Calculated properties

crystal  symmetry  case  theory  remark  result
Bi<sub>2</sub>TiO<sub>5</sub>(100) surface  Pnma  terminated by O over O and Bi  r²SCAN  -  empty surface states below conduction bottom 0.35 eV; tensile surface stress averaged over directions 0.0 N/m
Mg3Nb2O8  C2/m  at 600 K  r²SCAN  -  lattice thermal conductivity 5.3 W/(m K); isotopically pure lattice thermal conductivity 5.3 W/(m K); lattice thermal conductivity in 100 nm grains 4.1 W/(m K); lattice thermal diffusivity 1.6 mm²/s; isochoric heat capacity 3.21 MJ/(m³ K); heat capacity weighted anharmonic linewidth percent of frequency 3.6
HAsTeO<sub>5</sub>  P2<sub>1</sub>/c  -  HSE  -  calculated least direct gap 4.78 eV; calculated band gap with spin-orbit coupling 4.58 eV; calculated least direct gap with spin-orbit coupling 4.74 eV
La<sub>2</sub>Ni<sub>2</sub>O<sub>5</sub>  C2/c  Se<sub>O</sub> defect (4-fold site), 1 of 20 replaced  optB88-vdW  doubtful: the moment doesn't fit the electron count, so bands are partly filled on this k-mesh  net spin moment of the cell 6.401 μB; largest spin moment on one atom 1.255 μB